First-principles data

Within PBEsol, IrRh in R-3m, #166 is found to have an elastic Debye temperature of 474.9 K.